| crystal | symmetry | functional | remark | result |
|---|---|---|---|---|
| WTiO<sub>5</sub> | C2/c | hybrid DFT (HSE06) | - | conventional cell volume 431.2 Å³; number of atoms in the cell 28; volume per atom 15.40 Å³ |
| LiNO2 | Amm2 | DFT (r2SCAN) | - | volume of the conventional unit cell 96.51 Å³; number of formula units Z 2 |
| Ga<sub>3</sub>Ag | P4/mmm | DFT (LDA) | - | conventional cell volume 67.09 Å³; number of formula units Z 1 |
| SbAgSe<sub>2</sub> | R-3m | PET-OMat-S (machine-learned potential) | - | cell volume V (hexagonal axes, 12 atoms) 290.1 Å³ |
| Li<sub>5</sub>CsSe<sub>3</sub> | P4/nmm | DFT-PBE | - | unit cell volume 398.0 Å³; number of formula units Z 2; volume per atom 22.11 Å³ |
| La<sub>2</sub>C<sub>2</sub>Te | C2/c | r2SCAN+rVV10 | - | unit cell volume 473.4 Å³; number of formula units Z 4 |
| Mg<sub>2</sub>Cs<sub>2</sub>Te<sub>3</sub> | C2/m | r2SCAN+rVV10 | - | unit cell volume 559.9 Å³; number of formula units Z 2 |
| AlAu<sub>2</sub>In | P4/mmm | MACE-MPA-0 (machine-learned potential) | doubtful: it relaxed to a cell whose proportions differ from the given one's by over 8% | cell volume 75.91 Å³; number of formula units Z 1 |
| CBBF (CsBe<sub>2</sub>(BO<sub>3</sub>)F<sub>2</sub>) | R32 | DFT (r2SCAN) | - | unit cell volume (hexagonal axes, 27 atoms) 367.7 Å³ |
| PtZr<sub>2</sub>Si<sub>2</sub> | Immm | PET-OMAD-S (machine-learned potential) | - | unit cell volume (10 atoms) 166.2 Å³; volume per atom 16.62 Å³ |
| nickel antimonide (NiSb) | F-43m | rSCAN | - | unit cell volume 180.8 Å³; number of atoms in the cell 8 |
| Ga<sub>4</sub>TlAsP<sub>4</sub> | R3m | r2SCAN+rVV10 | - | cell volume (hexagonal axes) 654.9 Å³; number of formula units Z 3; volume per atom 21.83 Å³ |
| ZnSnO2 | I4mm | r2SCAN+D3(BJ) | - | unit-cell volume (8 atoms) 125.3 Å³ |
| KInC2O6 | R-3 | DFT (r2SCAN) | - | unit cell volume (hexagonal axes, Z = 3) 395.8 Å³; volume per atom 13.19 Å³ |
| In<sub>4</sub>TeSe<sub>2</sub>S | P3m1 | PBE+D3(BJ) | - | conventional cell volume 238.8 Å³; number of atoms in the cell 8 |
| CaPtSi2 | P63/mmc | SOGGA | - | unit cell volume (Z = 2) 140.1 Å³ |
| NbTa | Pm-3m | DFT (r2SCAN) | - | unit cell volume 36.18 Å³; number of atoms in the cell 2 |
| Sn<sub>3</sub>Zr<sub>5</sub>O<sub>16</sub> | P1 | DFT-PBEsol | - | unit cell volume (Z = 1) 266.8 Å³ |
| MgRb<sub>2</sub>SiS<sub>4</sub> | Fddd | r2SCAN+rVV10 | - | conventional cell volume (64 atoms) 1811 Å³; volume per atom 28.30 Å³ |
| Ta<sub>2</sub>Ti<sub>3</sub>ZrGe<sub>4</sub> | Amm2 | optB88-vdW | - | unit cell volume 340.9 Å³; number of atoms in the cell 20 |
| zinc-blende aluminium phosphide | F-43m | GFN1-xTB (tight binding) | - | volume of the conventional unit cell 172.0 Å³; number of atoms in the cell 8 |
| VTaHfC<sub>2</sub> | R3m | DFT (r2SCAN) | - | unit-cell volume (hexagonal axes) 187.3 Å³; number of atoms in the cell 15 |
| rhodium sesquioxide (Rh<sub>2</sub>O<sub>3</sub>) | Pbcn | DFT (r2SCAN) | - | conventional cell volume 203.0 Å³; number of formula units Z 4 |
| Zr<sub>5</sub>Se | C2/m | DFT (r2SCAN) | - | unit cell volume 260.0 Å³; number of formula units Z 2 |
| GaLuO<sub>3</sub> | P6<sub>3</sub>/mmc | DFT (r2SCAN) | - | cell volume (Z = 2) 120.1 Å³ |
| tin (Sn) | Fm-3m | MACE-MPA-0 (machine-learned potential) | - | unit cell volume (4 atoms) 109.9 Å³; volume per atom 27.48 Å³ |
| In<sub>3</sub>AlP<sub>4</sub> | P-43m | DFT-PBE | - | volume of the unit cell (8 atoms) 199.0 Å³; volume per atom 24.88 Å³ |
| Rh<sub>3</sub>Si<sub>7</sub> | Im-3m | DFT (r2SCAN) | - | volume of the unit cell (Z = 4) 580.4 Å³ |
| TaNiO<sub>4</sub> | I4<sub>1</sub>md | DFT (r2SCAN) | - | unit cell volume (24 atoms) 254.4 Å³; volume per atom 10.60 Å³ |
| HfAu<sub>3</sub>NaTe<sub>4</sub> | P-43m | PET-MAD-S 1.6+D3(BJ) (machine-learned potential) | - | cell volume V (Z = 1) 271.0 Å³ |
| Ag<sub>5</sub>Ti<sub>2</sub> | I4/mmm | DFT (r2SCAN) | - | cell volume (14 atoms) 240.7 Å³ |
| Al2PSb | R-3m | SevenNet-l3i5 (machine-learned potential) | - | cell volume (hexagonal axes, 12 atoms) 235.1 Å³ |